We ran r2SCAN on ordered Hg0.5Zn0.5S (R3m) and found that its modulus of rigidity is 22.0 GPa, its modulus of elasticity is 59.4 GPa, its Poisson ratio is 0.35, its crystallographic density Dx is 6.06 g/cc, its bulk modulus is 65.6 GPa and its elastic anisotropy index Aᵁ is 1.1.
When C2H6P2S6 (P21/c) is calculated with r²SCAN+rVV10, the modulus of rigidity is 7 GPa and the modulus of elasticity is 17 GPa.
Experiment gives MgCaSiO4 (Pnma) a shear modulus of 55.2 GPa (monticellite (olivine), single crystal, 298 K, isotropic average), a density of 3.046 g/cm³ (monticellite, 298 K) and a bulk modulus of 113 GPa (monticellite, 300 K). We ran r2SCAN on MgCaSiO4 olivine and found that its modulus of rigidity is 59.1 GPa, its modulus of elasticity is 150 GPa, its Poisson ratio is 0.27, its crystallographic density Dx is 3.06 g/cc, its bulk modulus is 110 GPa and its elastic anisotropy index Aᵁ is 0.19.
We ran r2SCAN on Au2Mg3Sr (P6/mmm) and found that its modulus of rigidity is 23.5 GPa, its modulus of elasticity is 61.8 GPa, its Poisson ratio is 0.32, its crystallographic density Dx is 6.63 g/cc, its bulk modulus is 55.4 GPa and its elastic anisotropy index Aᵁ is 0.18.
When Sc5GeSe5 (C2/m) is calculated with r2SCAN, the modulus of rigidity is 50 GPa and the modulus of elasticity is 123 GPa.
When Ca3MgFe2C6O18 (P-1) is calculated with r²SCAN+U, the modulus of rigidity is 37.9 GPa, the modulus of elasticity is 101 GPa, the Poisson ratio is 0.33, the crystallographic density Dx is 3.14 g/cc, the bulk modulus is 95.1 GPa and the elastic anisotropy index Aᵁ is 1.7.
When Sr2PdGa3 (P-6m2) is calculated with r2SCAN, the modulus of rigidity is 24.4 GPa, the modulus of elasticity is 63.0 GPa, the Poisson ratio is 0.29, the crystallographic density Dx is 5.38 g/cc, the bulk modulus is 47.1 GPa and the elastic anisotropy index Aᵁ is 0.47.
We ran r2SCAN on ZnZr3C (Cmcm) and found that its modulus of rigidity is 76.8 GPa, its modulus of elasticity is 192 GPa, its Poisson ratio is 0.25, its crystallographic density Dx is 6.57 g/cc, its bulk modulus is 129 GPa and its elastic anisotropy index Aᵁ is 0.17.
When Zn2Pt5Pd5 (C2/m) is calculated with r2SCAN, the modulus of rigidity is 59.1 GPa, the modulus of elasticity is 162 GPa, the Poisson ratio is 0.37, the crystallographic density Dx is 15.3 g/cc, the bulk modulus is 210 GPa and the elastic anisotropy index Aᵁ is 0.91.
When CdZrSc2 (P4/mmm) is calculated with r2SCAN, the modulus of rigidity is 39 GPa and the modulus of elasticity is 99 GPa.
We ran r2SCAN on MgSrO2 (Pnma) and found that its modulus of rigidity is 47 GPa and its modulus of elasticity is 113 GPa.
We ran r2SCAN on Ni2PdSb (Pmmn) and found that its modulus of rigidity is 35.3 GPa, its modulus of elasticity is 99.3 GPa, its Poisson ratio is 0.41, its crystallographic density Dx is 10.4 g/cc, its bulk modulus is 175 GPa and its elastic anisotropy index Aᵁ is 1.5.